First-principles data

[B3PW91] post-perovskite NaZnF₃: theoretical bandgap = 6.82 eV
[r²SCAN] Mg-Ag-Ga compound Mg₂Ag₈Ga in C2/m, monoclinic: imaginary part of the interband dielectric function at 3 eV = 5.8, imaginary part of the interband dielectric function at 5 eV = 3.2